Simulation summary

compound, space group, case, method, remark, result, observed
rhombohedral Bi2BaO4, R-3m, -, vdW-DF2, -, theoretical bandgap energy 2.34 eV, -
monoclinic ZrNaCs2I6, C2/m, -, r2SCAN+rVV10, -, splitting between the top valence band and the next same-spin band 2.20 eV, -
cubic WTi, Fd-3m, (2 1 0) facet, r2SCAN meta-GGA, -, electron work function 3.93 eV, -
cubic AuCuMgSc, F-43m, -, r2SCAN meta-GGA, -, heat of formation -0.50 eV/atom, -
monoclinic Ga2Ag2Te3Se, C2, -, r2SCAN+rVV10, -, rigidity modulus 17 GPa; Young's modulus E 46 GPa, -
LiCuVO4, Imma, -, r2SCAN meta-GGA, -, "max. phonon frequency 947 cm⁻¹; ωLO,max at Γ 946 cm⁻¹; mean vibrational frequency 381 cm⁻¹; Debye temperature ΘD based on the mean phonon frequency ⟨ω⟩ 731 K; largest gap in the vibrational density of states (VDOS) 66 cm⁻¹; energy of zero-point lattice vibrations 70.8 meV per atom", -
orthorhombic HgMgBaF6, Imma, -, r2SCAN meta-GGA, -, heat of formation -3.18 eV/atom, -
TiNbCuAu, P4mm, -, r2SCAN meta-GGA, -, distance between the nearest niobium and copper atoms 2.69 Å; distance between the nearest copper and gold atoms 2.71 Å; distance between the nearest titanium and gold atoms 2.73 Å, -
triclinic YAsS4, P-1, -, r2SCAN+rVV10, -, Pugh's ductility index (B/G) 1.68; vl 3.43 km s⁻¹; transverse acoustic velocity 1.97 km s⁻¹; average elastic wave velocity vm 2.19 km s⁻¹; Debye temperature 225 K; minimum lattice thermal conductivity 0.49 W/mK, -
cubic NbSb, P213, -, optB88-vdW, -, density of states within about 0.2 eV of the Fermi energy 0.863 states/eV per atom, -
monoclinic GeSi4C5, Cm, -, PET-OMat-S (machine-learned potential), without LO-TO splitting, highest-frequency Γ mode without LO–TO splitting 923 cm⁻¹, -
hexagonal WC, -, without spin polarization, r2SCAN meta-GGA, -, heat of formation -0.18 eV/atom, "WC (hexagonal, P-6m2): formation enthalpy = -38.1 kJ/mol, or -0.197 eV/atom (298 K, error above 10%)"
monoclinic NiCsS, C2/m, -, r2SCAN+rVV10, -, number of electrons in occupied 5p states per Cs atom 6.0; occupied Cs 5p band center relative to the Fermi level -9.88 eV; number of electrons in occupied 3d states per Ni atom 8.9; occupied Ni 3d band center relative to the Fermi level -1.55 eV; number of electrons in occupied 3p states per S atom 5.0; occupied S 3p band center relative to the Fermi level -4.32 eV, -
InAl2As3, Cc, interstitial As, HSE06 hybrid DFT, further charges may be stable, transition level ε(−1/0) measured from the VBM 0.93 eV; transition level ε(−1/0) measured down from the CBM 1.11 eV, -
C6H18MnN4Se3Sn, P-1, -, r2SCAN+rVV10, -, heat of formation -0.26 eV/atom, -
orthorhombic LaBaAsO, Pmc21, -, r2SCAN+rVV10, elastically unstable, 11 component of the elastic stiffness tensor in Voigt notation 77.0 GPa; 12 component of the elastic stiffness tensor in Voigt notation 39.5 GPa; 13 component of the elastic stiffness tensor in Voigt notation 24.6 GPa; 22 component of the elastic stiffness tensor in Voigt notation 65.5 GPa; 23 component of the elastic stiffness tensor in Voigt notation 29.7 GPa; 33 component of the elastic stiffness tensor in Voigt notation 96.1 GPa, -